Crystal & Symmetry & Functional & Result \\
\hline
tetragonal NiAu2Zn4 & I4/mmm & r2SCAN & absolute value of eQV_zz/h at the zinc nucleus 16.2 MHz; highest nuclear quadrupole resonance frequency of zinc 4.75 MHz \\
trigonal RbMn2PuBr8 & P-3 & r2SCAN+U & absolute value of eQV_zz/h at the manganese nucleus 27.7 MHz; highest nuclear quadrupole resonance frequency of manganese 8.31 MHz \\
tetragonal ScPd9Sb2 & P4/mmm & r2SCAN & absolute value of eQV_zz/h at the antimony nucleus 36.6 MHz; highest nuclear quadrupole resonance frequency of antimony 11.0 MHz \\
rhombohedral K7CaGd2B15O30 & R32 & r2SCAN & absolute value of eQV_zz/h at the gadolinium nucleus 130 MHz; highest nuclear quadrupole resonance frequency of gadolinium 64.9 MHz \\
tetragonal LaCu2GaSi & P4/nmm & r2SCAN & absolute value of eQV_zz/h at the gallium nucleus 24.9 MHz; highest nuclear quadrupole resonance frequency of gallium 12.4 MHz; silicon electric field gradient (Vzz) 1.02 ×10²¹ V/m²; quadrupole asymmetry parameter for silicon 0.00 \\
CsK2Hg2Br7 & I4/mmm & r2SCAN+rVV10 & absolute value of eQV_zz/h at the potassium nucleus 0.999 MHz; highest nuclear quadrupole resonance frequency of potassium 0.499 MHz \\
monoclinic RbCrSnS4 & Pm & r2SCAN+rVV10 & absolute value of eQV_zz/h at the chromium nucleus 1.83 MHz; highest nuclear quadrupole resonance frequency of chromium 0.926 MHz; tin electric field gradient (Vzz) -2.26 ×10²¹ V/m²; quadrupole asymmetry parameter for tin 0.39 \\
cubic CuSbSe & P213 & r2SCAN & absolute value of eQV_zz/h at the antimony nucleus 311 MHz; highest nuclear quadrupole resonance frequency of antimony 93.3 MHz; selenium electric field gradient (Vzz) 11.3 ×10²¹ V/m²; quadrupole asymmetry parameter for selenium 0.00 \\